DFT results

r2SCAN gives KAgPdF6 (potassium silver palladium fluoride) [P312] a minimum palladium–fluorine bond distance d_min of 1.92 Å, a minimum silver–fluorine bond distance d_min of 2.41 Å and a minimum potassium–fluorine bond distance d_min of 2.67 Å.
r2SCAN+rVV10 predicts that As1 Ca1 N1 Sr2 [Imma] has a minimum calcium–nitrogen bond distance d_min of 2.40 Å, a minimum strontium–nitrogen bond distance d_min of 2.56 Å and a minimum calcium–arsenic bond distance d_min of 3.01 Å.
r2SCAN gives B2 Ca1 Ga2 O7 [R32] a minimum boron–oxygen bond distance d_min of 1.37 Å, a minimum gallium–oxygen bond distance d_min of 1.74 Å and a minimum calcium–oxygen bond distance d_min of 2.37 Å.
r2SCAN predicts that SrAg2F6 (strontium silver fluoride) [Cmcm] has a minimum silver–fluorine bond distance d_min of 2.06 Å and a minimum strontium–fluorine bond distance d_min of 2.44 Å.
r2SCAN+U predicts that Cu3Ni4NbO12 [Cm] has a minimum copper–oxygen bond distance d_min of 1.81 Å, a minimum nickel–oxygen bond distance d_min of 1.86 Å and a minimum niobium–oxygen bond distance d_min of 2.10 Å.
r2SCAN predicts that Na2HP3O9 [P-1] has a minimum hydrogen–oxygen bond distance d_min of 1.07 Å, a minimum phosphorus–oxygen bond distance d_min of 1.48 Å and a minimum sodium–oxygen bond distance d_min of 2.31 Å.
r2SCAN+U predicts that Co2PaReO8 (cobalt protactinium rhenium oxide) [Cmmm] has a minimum rhenium–oxygen bond distance d_min of 1.84 Å, a minimum protactinium–oxygen bond distance d_min of 2.00 Å and a minimum cobalt–oxygen bond distance d_min of 2.04 Å.
r2SCAN gives intermetallic PtAuSn4 [P4/mmm] a minimum platinum–tin bond distance d_min of 2.83 Å and a minimum gold–tin bond distance d_min of 2.89 Å.
r2SCAN predicts that intermetallic Ba6PtAu2 [P2_1/c] has a minimum barium–platinum bond distance d_min of 3.06 Å and a minimum barium–gold bond distance d_min of 3.32 Å.
r2SCAN gives Ca4ScGa5 [P4/mmm] a Ga–Ga nearest-neighbor distance of 2.88 Å, a minimum scandium–gallium bond distance d_min of 2.91 Å and a minimum calcium–gallium bond distance d_min of 3.13 Å.
r2SCAN predicts that intermetallic Pu2Pt2In [P4/mbm] has a Pt–Pt nearest-neighbor distance of 2.84 Å, a minimum plutonium–platinum bond distance d_min of 2.87 Å and a minimum platinum–indium bond distance d_min of 3.03 Å.
r2SCAN+rVV10 predicts that Ag1 Na1 Se4 Te2 [I-42m] has a minimum silver–selenium bond distance d_min of 2.65 Å, a minimum tellurium–selenium bond distance d_min of 2.71 Å and a minimum sodium–selenium bond distance d_min of 2.93 Å.
r2SCAN+rVV10 gives HfI4 [C2/c] a minimum hafnium–iodine bond distance d_min of 2.70 Å.
r2SCAN+rVV10 predicts that C12H7FeNO3S3 [P2_1] has a minimum hydrogen–carbon bond distance d_min of 1.08 Å, a minimum carbon–oxygen bond distance d_min of 1.15 Å, a minimum nitrogen–carbon bond distance d_min of 1.35 Å, a C–C nearest-neighbor distance of 1.38 Å, a minimum carbon–sulfur bond distance d_min of 1.68 Å and a minimum iron–carbon bond distance d_min of 1.74 Å.
r2SCAN gives CsKSnO3 (cesium potassium tin oxide) [C2/c] a minimum tin–oxygen bond distance d_min of 1.94 Å, a minimum potassium–oxygen bond distance d_min of 2.61 Å and a minimum cesium–oxygen bond distance d_min of 3.01 Å.
r2SCAN predicts that La2CuIrO6 [C2/m] has a minimum copper–oxygen bond distance d_min of 1.97 Å, a minimum iridium–oxygen bond distance d_min of 1.98 Å and a minimum lanthanum–oxygen bond distance d_min of 2.33 Å.